DFT results

According to r²SCAN+rVV10, KTlAl2Br8 (#148) has a ΔH_f of -1.38 eV/atom.

According to LDA, Ta5CoRu5Pt (#44) (remark: doubtful: it includes the strain energy of another functional's geometry) has a ΔH_f of -0.34 eV/atom.

At the r²SCAN+rVV10 level, TlTbTe2 (R-3m) shows a ΔH_f of -1.24 eV/atom.

According to r²SCAN+rVV10, Li(H2S)(SH) (#12) has a ΔH_f of -0.49 eV/atom.

According to rev-vdW-DF2, In2AsBi (I-42d) has a ΔH_f of -0.04 eV/atom.

At the PBEsol level, Cd3Mg2Se4Te (R3m) shows a ΔH_f of -0.76 eV/atom.

At the r²SCAN+rVV10 level, Ti3Ir2Ga3 (P-62m) shows a ΔH_f of -0.72 eV/atom.

At the LDA level, K3SmGa3B12S12I (#182) shows a ΔH_f of -0.83 eV/atom.